We ran r²SCAN+U on orthorhombic CaTi₂O₄ [Cmcm] (at a temperature of 300 K) and found that its lattice thermal conductivity is 12 W m⁻¹ K⁻¹, its phonon thermal conductivity of the isotopically pure crystal is 12 W m⁻¹ K⁻¹, its lattice thermal conductivity including grain-boundary scattering (100 nm grains) is 8.3 W m⁻¹ K⁻¹, its lattice contribution to the thermal diffusivity is 4.2 mm²/s, its volumetric heat capacity at constant volume is 2.91 MJ/(m³ K) and its heat-capacity-weighted relative anharmonic linewidth (% of phonon frequency) is 1.3.

When Mo6Fe3PtN2 [P21] is calculated with r²SCAN, the Fe-projected spin moment magnitude from a calculation with spin-orbit coupling is 2.78 μB and the net spin magnetic moment including spin–orbit interaction is 7.77 μB per formula unit.

When rhombohedral Mg₂FeTaO₆ [R3] is calculated with r²SCAN+U, the bulk modulus divided by modulus of rigidity is 1.98, the v_l is 7.08 km/s, the transverse acoustic velocity is 3.88 km/s, the Debye-averaged speed of sound is 4.33 km/s, the Debye temperature θ_D is 587 K and the minimum phonon thermal conductivity is 1.7 W m⁻¹ K⁻¹.

When an interstitial hydrogen atom in trigonal CsK₂Ho(PO₄)₂ [P-3m1] (at the allowed chemical potentials that minimize its formation energy) is calculated with r²SCAN with HSE06 band edges, the defect formation energy ΔH_D,q (q = +1, E_F = E_V) is -2.07 eV, the defect formation energy ΔH_D,q (q = 0, E_F = E_V) is 3.28 eV and the defect formation energy ΔH_D,q (q = -1, E_F = E_V) is 7.29 eV.

When monoclinic AgZn₈Ga₂ [C2/m] is calculated with r²SCAN, the real part of the dielectric constant at a wavelength of 633 nm is -30 and the imaginary permittivity ε″ at 633 nm is 40.

When rhombohedral CsScTe₂ [R-3m] is calculated with PET-MAD-S 1.6 (machine-learned potential), the Hill-averaged shear modulus G_H is 20.39 GPa, the Young's modulus E in the Hill approximation is 50.39 GPa, the C11 is 56.64 GPa, the C12 is 14.47 GPa, the C13 is 20.00 GPa and the C33 is 65.08 GPa.

When monoclinic SrCaMnBiO₆ [Cm] is calculated with MACE-MPA-0 (machine-learned potential), the volume is 13.3 Å^3/atom.

We ran r²SCAN on tetragonal La₄Y₃ [I4/mmm] and found that its CIE L* is 83, its a* is -1, its b* is -2 and its metric chroma C*_ab is 2.

We ran r²SCAN+rVV10 on cubic LaZn(110) grown on tetragonal FeGa₃(101) (remark: this method failed a lab check: work of separation) and found that its work of interfacial separation is 2.69 J m-2.

We ran r²SCAN on SrLa4N5 [Immm] and found that its density of electronic states at ε_F is 0.61 per eV per atom.

When tetragonal La₂HfN₂Te₂ [I4/mmm] is calculated with r²SCAN, the electric field gradient (EFG) V_zz at lanthanum nuclei is 8.06 ×10²¹ V/m², the EFG asymmetry parameter η at the La site is 0.00, the magnitude of e²qQ/h at the La site is 40.1 MHz, the highest nuclear quadrupole resonance frequency of lanthanum is 8.60 MHz, the electric field gradient (EFG) V_zz at hafnium nuclei is 64.9 ×10²¹ V/m² and the EFG asymmetry parameter η at the Hf site is 0.00.

We ran HSE06+D3(BJ) on trigonal Mg₂SCl₂ [P-3m1] and found that its effective mass of electrons is 0.46 m_e.